Calculated properties

| compound | symmetry | functional | formation energy from the elements [eV/atom] |
|---|---|---|---|
| K2TiF6 | P63mc | HSE06 hybrid DFT | -3.40 |
| CaAg$_2$ZrF$_8$ | I$\bar{4}$ | r2SCAN meta-GGA | -3.12 |
| YBe$_2$C$_2$ | P$\bar{3}$m1 | r2SCAN meta-GGA | -0.16 |
| FeRh$_3$ | Cmmm | r2SCAN meta-GGA | -0.10 |